CrCsSe2 (R-3m), Sb substituting for Se (Sb_Se), on 1 of 14 sublattice sites; DFT-PBEsol (remark: doubtful: the moment doesn't fit the electron count, so bands are partly filled on this k-mesh); total spin magnetic moment of the cell 20.15 Bohr magnetons; largest atomic spin magnetic moment 2.997 Bohr magnetons
Pu2Br3Cl (C2/m); r²SCAN+U; magnitude of the Pu spin magnetic moment with spin-orbit coupling 5.37 Bohr magnetons; total spin magnetization with SOC 11.74 μB per formula unit
CaPt3P2F2 (C2/m), no spin; DFT (r2SCAN); V/N 15.3 Å³/atom
CdZn2Se3 (Cc); r²SCAN+rVV10; mean Cd on-site force constant 95 N/m; mean Zn on-site force constant 99 N/m; mean Se on-site force constant 135 N/m
K2NaMgBr5 (Cmc21); r²SCAN+rVV10; zz component of the Na electric-field-gradient tensor in its principal axis system 0.48 ×10²¹ V/m²; electric field gradient asymmetry η at the sodium nucleus 0.68; magnitude of C_Q(Na) 1.21 MHz; Na NQR frequency ν_NQR (highest line) 0.652 MHz; zz component of the Mg electric-field-gradient tensor in its principal axis system -0.65 ×10²¹ V/m²; electric field gradient asymmetry η at the magnesium nucleus 0.23
RbCsGeOSeS (C2/m); r²SCAN+rVV10; energy spacing of the two uppermost valence bands 0.00 eV
WP2 (Cmc21), (100) facet, thickness t = 9.5 Å; GAM; vacuum work function 4.69 eV
SnInLa4Ge4 (P4/m); SCAN (remark: doubtful); density of states within about 0.2 eV of the Fermi energy 0.467 states/eV per atom